Computed values

scandium vanadium nitride (Sc2VN3) [#71] by r²SCAN → unit cell volume (12 atoms) 125.8 Å³
tantalum niobium phosphide (TaNbP2) [#9] by PET-MAD-S 1.6+D3(BJ) (machine-learned potential) → unit cell volume 498.0 Å³, number of formula units Z 8, volume per atom 15.56 Å³
Be2Cd2ZnHgS6 [#8] by r²SCAN → unit cell volume (24 atoms) 494.6 Å³
Ir3RuCu2 [P4mm] by BEEF-vdW → unit cell volume (Z = 1) 82.70 Å³, volume per atom 13.78 Å³
cesium indium fluoride (Cs3InF6) [#139] by r²SCAN → unit cell volume 468.5 Å³, number of atoms in the cell 20
barium yttrium indium antimonide (Ba3YInSb4) [#33] by r²SCAN → unit cell volume 1408 Å³, number of atoms in the cell 36
Y3ScO [Pm-3m] by OFR2 → unit cell volume (Z = 1) 112.9 Å³
beryllium aluminum gallium oxide (BeAlGaO4) [#11] by LDA → unit cell volume 147.2 Å³, number of atoms in the cell 14, volume per atom 10.52 Å³
rhombohedral LaAlO3 [#167] by optB88-vdW → unit cell volume (hexagonal axes) 331.5 Å³, number of formula units Z 6
InAl3NSb3 [#160] by mBEEF → unit cell volume (hexagonal axes, Z = 3) 584.4 Å³
intermetallic TiAgCuSn [#216] by optB88-vdW → unit cell volume (Z = 4) 277.1 Å³
strontium copper cobalt oxide (Sr2CuCoO6) [#123] by SevenNet-0 (machine-learned potential) → unit cell volume 117.1 Å³, number of atoms in the cell 10
Mg3CdS4 [Cmmm] by PBEsol+D3 → unit cell volume (16 atoms) 283.7 Å³
InAlBP3 [#44] by MACE-MPA-0 (machine-learned potential) → unit cell volume (Z = 2) 229.7 Å³, volume per atom 19.14 Å³
ThMnNi4 [P-6m2] by r²SCAN → unit cell volume 86.28 Å³, number of atoms in the cell 6
Mg2Ge [Pnma] by r²SCAN → unit cell volume 239.3 Å³, number of formula units Z 4
La2TeS [#166] by GGA-PBEsol → unit cell volume (hexagonal axes) 340.2 Å³, number of atoms in the cell 12, volume per atom 28.35 Å³
MnCo [Pm-3m] by r²SCAN → unit cell volume (2 atoms) 22.94 Å³
Ir2AgP2Br [I4/mmm] by r²SCAN → unit cell volume (12 atoms) 239.3 Å³, volume per atom 19.94 Å³
vanadium palladium antimonide (V3PdSb3) [#8] by r2SCAN+rVV10 → unit cell volume (Z = 2) 286.2 Å³
AlB2-type HoB2 by LAK → unit cell volume 36.21 Å³, number of formula units Z 1
P [#65] by r2SCAN+rVV10 → unit cell volume (6 atoms) 91.32 Å³, volume per atom 15.22 Å³
zirconium gallium boride (Zr2GaB) [#166] by MACE-MPA-0 (machine-learned potential) → unit cell volume (hexagonal axes, 12 atoms) 213.1 Å³
Zr2Si3CGe4 [#160] by GGA-PBEsol → unit cell volume (hexagonal axes) 525.0 Å³, number of atoms in the cell 30
intermetallic Rh2CoNiAl4 [#99] by HSE12 → unit cell volume 99.90 Å³, number of formula units Z 1, volume per atom 12.49 Å³
Zr3TiCo2Ni2Ge4 [#6] by r²SCAN → unit cell volume (12 atoms) 180.1 Å³
sodium lithium phosphide (NaLi2P) [#160] by LDA → unit cell volume (hexagonal axes) 220.7 Å³, number of formula units Z 3, volume per atom 18.39 Å³
barium titanium selenide (BaTi2Se5) [#8] by r²SCAN → unit cell volume (64 atoms) 1611 Å³
intermetallic Ru5Rh [#12] by PET-OMat-S (machine-learned potential) → unit cell volume (24 atoms) 331.4 Å³
LiAgF3 [P21/c] by r²SCAN → unit cell volume (Z = 4) 259.8 Å³
intermetallic Hf3TiCu2 [#99] by r²SCAN → unit cell volume 106.1 Å³, number of formula units Z 1
PSCl2F [#62] by r2SCAN+rVV10 → unit cell volume 509.6 Å³, number of atoms in the cell 20